Simulation summary

Ca3F2O12Ta4 (R-3m) by r2SCAN meta-GGA -> volume of the unit cell (hexagonal axes, Z = 3) 849.2 Å³
O3ScV (P6_3/mmc) by r2SCAN meta-GGA -> volume of the unit cell (Z = 2) 116.9 Å³